In$_4$SSe$_3$ in P3m1; PET-OMAD-S+D3(BJ) (machine-learned potential); unit-cell volume 213.2 Å³; number of formula units Z 1
Cr4Ge3 in C2/m; DFT-r2SCAN; unit-cell volume (Z = 2) 223.2 Å³
F$_4$IRb in I4/mcm; r²SCAN+rVV10; unit-cell volume (Z = 4) 487.9 Å³
PtRh$_2$V$_3$ in P4/mmm; DFT-HSE06; unit-cell volume 80.41 Å³; number of atoms in the cell 6
S$_5$Ta$_2$ in C2/m; r²SCAN+rVV10; unit-cell volume 602.6 Å³; number of atoms in the cell 28
Hf6MnCo5 in Cmmm; DFT-r2SCAN; unit-cell volume 379.2 Å³; number of formula units Z 2; volume per atom 15.80 Å³
Ba2CuO3 in Immm; r²SCAN+rVV10; unit-cell volume (12 atoms) 201.3 Å³; volume per atom 16.78 Å³
GaNi$_5$Zn$_4$ in P4/m; DFT-PBE; unit-cell volume (10 atoms) 122.0 Å³